Simulation summary

Compound & Symmetry & Functional & Remark & Result \\
\hline
trigonal SnCSi₂S₈ & P3m1 & SevenNet-l3i5 (machine-learned potential) & - & unit cell volume (12 atoms) 548.6 Å³ \\
Ni & R-3m & GGA-PBEsol & - & unit cell volume (hexagonal axes) 93.63 Å³; number of atoms in the cell 9 \\
Pd2Ag7 & P-31m & EAM (force field) & - & unit cell volume (Z = 1) 148.1 Å³ \\
Ta2Mn3Ni & R-3m & HSE & - & unit cell volume (hexagonal axes, Z = 3) 228.8 Å³ \\
tetragonal Sc₂O₂S & I4/mmm & SevenNet-0 (machine-learned potential) & - & unit cell volume 142.1 Å³; number of atoms in the cell 10 \\
Rb2Al2H3 & C2/m & r²SCAN & - & unit cell volume 711.5 Å³; number of atoms in the cell 28 \\
ZnGeF4 & I-4 & r²SCAN & - & unit cell volume (Z = 8) 698.4 Å³ \\
monoclinic Zn₃Cd₃S₄Se₂ & C2/m & MACE-MPA-0+D3(BJ) (machine-learned potential) & - & unit cell volume (Z = 2) 452.2 Å³; volume per atom 18.84 Å³ \\
Mg3MnO4 & Cmmm & MACE-MPA-0 (machine-learned potential) & not the ground state & unit cell volume 164.3 Å³; number of formula units Z 2 \\
hexagonal WZnN₂ & P6₃mc & WC & - & unit cell volume (Z = 2) 84.41 Å³; volume per atom 10.55 Å³ \\
Cs2PtAs2 & Cmcm & HSEsol & - & unit cell volume 660.6 Å³; number of formula units Z 4 \\
cubic Cd₄Te₃Se & P-43m & SevenNet-l3i5 (machine-learned potential) & - & unit cell volume (8 atoms) 278.3 Å³ \\
Mo2Al & P63/mmc & GGA-PBEsol & - & unit cell volume 90.07 Å³; number of formula units Z 2 \\
orthorhombic Hf₂CaBaO₆ & Pmm2 & r²SCAN & - & unit cell volume (10 atoms) 140.5 Å³ \\
TbTiGe & I4/mmm & r²SCAN & - & unit cell volume (Z = 4) 254.9 Å³ \\
orthorhombic Tl₂Li₂GeS₄ & C222 & r²SCAN & - & unit cell volume (18 atoms) 438.5 Å³ \\